| compound | symmetry | system | theory | result |
|---|---|---|---|---|
| K3PO4·7H2O | P21 | - | HSE06 hybrid DFT | calculated least direct gap 6.30 eV; calculated band gap with spin-orbit coupling 6.30 eV |
| GaN | - | pair made of an interstitial H atom and an O dopant on a N site | HSE06 hybrid DFT | net spin moment (charge +2) 0 μB; net spin moment (charge 0) 0 μB |
| Sr<sub>2</sub>ZnGe<sub>2</sub>O<sub>7</sub> melilite | - | - | r2SCAN meta-GGA | energy of formation -2.39 eV/atom |
| TaNb<sub>12</sub>Sb<sub>3</sub> | Pmmm | - | r2SCAN meta-GGA | shear modulus 86.3 GPa; Young's modulus 223 GPa; Poisson ratio 0.29; density 9.36 g/cm³; hydrostatic bulk modulus 179 GPa; universal anisotropy index 0.14 |
| NbMo<sub>2</sub> | Fmmm | - | DFT-LDA | lowest optical phonon at the zone centre (negative if imaginary) 149.7 cm⁻¹ |
| Ge2SiO6 | C2/c | holes | r²SCAN with spin–orbit coupling | Seebeck coefficient at 600 K (doping 1e+18 per cm³) 801 μV/K; Seebeck coefficient at 600 K (doping 1e+19 per cm³) 602 μV/K; Seebeck coefficient at 600 K (doping 1e+20 per cm³) 404 μV/K; Seebeck coefficient at 600 K (doping 1e+21 per cm³) 201 μV/K |
| KPbPS<sub>4</sub> | Pnma | - | r²SCAN+rVV10 | field gradient Vzz (P) 0.88 ×10²¹ V/m²; field gradient's asymmetry (P) 0.40 |
| Y<sub>2</sub>AuPb | P2<sub>1</sub>/m | - | r2SCAN meta-GGA | calculated band gap 0.00 eV |
| Nb<sub>9</sub>WO<sub>25</sub> | C2 | - | HSE06 hybrid DFT | hole mass in the heaviest direction 28 m_e; hole density of states mass 5.1 m_e; effective density of valence states at 300 K 2.9e+20 per cm³ |
| MgNi<sub>2</sub>P<sub>2</sub> | I4/mmm | - | r2SCAN meta-GGA | states at the Fermi level 0.41 per eV per atom |
| CsSnBr<sub>3</sub> | I4/mcm | - | DFT-LDA | lowest optical phonon at the zone centre (negative if imaginary) 11.00 cm⁻¹ |
| Sr<sub>2</sub>Mn<sub>2</sub>SnO<sub>8</sub> | C2/m | - | r²SCAN+U | quadrupole coupling size (Mn) 32.2 MHz; highest NQR line (Mn) 8.77 MHz; field gradient Vzz (Sn) 11.8 ×10²¹ V/m²; field gradient's asymmetry (Sn) 0.86 |
| Ca<sub>2</sub>SiO<sub>4</sub>(001) surface | C2/c | film thickness 5.9 Å | MVS | surface electron affinity 1.77 eV |
| Ga<sub>2</sub>AlP<sub>2</sub>N | I-4m2 | - | evGW0@r²SCAN | calculated smallest direct gap 1.680 eV |
| CsPr(SO4)2 | Pnna | - | r2SCAN meta-GGA | mean Bader basin volume (Cs) 34.6 Å³; mean Bader basin volume (Pr) 16.9 Å³; mean Bader basin volume (S) 3.4 Å³; mean Bader basin volume (O) 15.6 Å³ |
| CuGaSeS | I2<sub>1</sub>2<sub>1</sub>2<sub>1</sub> | N dopant on a Se site, under the most favorable growth conditions for the defect | r²SCAN with HSE06 band edges | formation energy with Fermi level in mid gap 1.80 eV |